At the PBEsol level, TiIrCoGe (space group I4̄m2) shows a volume of the unit cell (Z = 2) of 105.0 Å³.